First-principles data

We ran DFT (r2SCAN) on SrGa2SiO6 (C2/c) and found that its V/N is 13.6 Å³ per atom.
When K2Y2Se3S (Cm) is calculated with DFT (r2SCAN), the V/N is 28.7 Å³ per atom.
When Y5GeP4 (I4/m) is calculated with DFT (r2SCAN), the V/N is 23.4 Å³ per atom.
We ran DFT (r2SCAN) on CaAl2HfO6 (I41/a) and found that its V/N is 11.1 Å³ per atom.
When NaRhSe2 (R-3m) is calculated with SCAN, the V/N is 20.1 Å³ per atom.
When Ag2AsSe3 (P-1) is calculated with DFT (r2SCAN), the V/N is 24.6 Å³ per atom.
We ran AM05 on PbCl2F (I4/mmm) and found that its V/N is 33.2 Å³ per atom.
When Ti4V (P-1) is calculated with DFT (r2SCAN), the V/N is 16.8 Å³ per atom.